{"compound": "InCu2LaO4", "space_group": "C2/m", "method": "SevenNet-l3i5 (machine-learned potential)", "lowest optical phonon at the zone centre (negative if imaginary) [cm⁻¹]": 77.57}
{"compound": "Lu(SeO3)F", "space_group": "P21/c", "method": "DFT-HSE06", "computed band gap [eV]": 5.84}
{"compound": "Cu4La5P4O4Cl2", "space_group": "I4/mmm", "method": "PBEsol, at 300 K with vibrations", "volume at 300 K with vibrations by PBEsol [Å³ per atom]": 17.38}
{"compound": "delafossite LaCuO2", "space_group": "R-3m", "method": "DFT-r2SCAN", "remark": "doubtful", "hole mass (harmonic mean over directions) [m_e]": 2.032}